Calculated properties

Q: What does r2SCAN+rVV10 give for C6H8N4O2 (P21/c)?
A: The elastic constant C46 is -3.6 GPa.

Q: What does DFT (r2SCAN) give for CaHf(BO3)2 (R-3)?
A: The elastic constant C15 is -9.5 GPa.

Q: What does DFT (r2SCAN) give for Co₂CuGe₂ (Pmma, orthorhombic)?
A: The elastic constant C11 is 317 GPa, the elastic constant C12 is 108 GPa, the elastic constant C13 is 102 GPa, the elastic constant C22 is 301 GPa, the elastic constant C23 is 110 GPa and the elastic constant C33 is 315 GPa.

Q: What does DFT (r2SCAN) give for Hf2N2Te (P-3m1)?
A: The elastic constant C11 is 258 GPa, the elastic constant C12 is 125 GPa, the elastic constant C13 is 84.3 GPa, the elastic constant C33 is 250 GPa, the elastic constant C44 is 84.3 GPa and the elastic constant C14 is 1.6 GPa.

Q: What does DFT (r2SCAN) give for MgTaCoRu (F-43m, cubic)?
A: The elastic constant C11 is 309 GPa, the elastic constant C12 is 112 GPa and the elastic constant C44 is 105 GPa.

Q: What does DFT (r2SCAN) give for Y₆Cu₁₁O₂₄ (P-1, triclinic)?
A: The elastic constant C11 is 285 GPa, the elastic constant C12 is 101 GPa, the elastic constant C13 is 138 GPa, the elastic constant C22 is 203 GPa, the elastic constant C23 is 122 GPa and the elastic constant C33 is 244 GPa.

Q: What does r2SCAN+rVV10 give for C₇H₆AgNO₂ (Pna2₁, orthorhombic)?
A: The elastic constant C44 is 13.1 GPa, the elastic constant C55 is 6.3 GPa and the elastic constant C66 is 4.9 GPa.

Q: What does r2SCAN+rVV10 give for LuTe₃ (Cmcm, orthorhombic)?
A: The elastic constant C44 is 14.3 GPa, the elastic constant C55 is 54.7 GPa and the elastic constant C66 is 15.8 GPa.

Q: What does DFT (r2SCAN) give for Cd2OS (I-42d)?
A: The elastic constant C11 is 91.7 GPa, the elastic constant C12 is 75.6 GPa, the elastic constant C13 is 76.1 GPa, the elastic constant C33 is 91.7 GPa, the elastic constant C44 is 29.4 GPa and the elastic constant C66 is 21.9 GPa.

Q: What does DFT (r2SCAN) give for kesterite-type Cu₂ZnSnS₄?
A: The elastic constant C16 is -0.3 GPa.

Task: estimate the DFT (r2SCAN) result for PdPtCu (I4mm).
Answer: elastic constant C11 323 GPa, elastic constant C12 131 GPa, elastic constant C13 179 GPa, elastic constant C33 228 GPa, elastic constant C44 87.2 GPa and elastic constant C66 31.9 GPa

Q: What does r2SCAN+rVV10 give for C₁₁H₁₁NO₃ (P-1, triclinic)?
A: The elastic constant C45 is -0.2 GPa, the elastic constant C46 is -0.5 GPa and the elastic constant C56 is 1.2 GPa.